Computed values

compound	symmetry	case	theory	result
Ca2AuIn3	Pmm2, orthorhombic	-	r²SCAN	elastic constant (C44) 37.4 GPa; elastic constant (C55) 24.0 GPa; elastic constant (C66) 27.2 GPa
Sr2Pb3	P4/mbm, tetragonal	-	r²SCAN	superconducting temperature at other mu star (0.10) 2.6 K; superconducting temperature at other mu star (0.16) 1.5 K
Sr4N2S	Cmcm	electrons	HSE06 with spin–orbit coupling	Seebeck coefficient at 300 K (doping 1e+18 per cm³) -343 μV/K; Seebeck coefficient at 300 K (doping 1e+19 per cm³) -160 μV/K; Seebeck coefficient at 300 K (doping 1e+20 per cm³) -48 μV/K
HfMn3Rh4	Im-3m	-	r²SCAN	field gradient's asymmetry (Rh) 0.00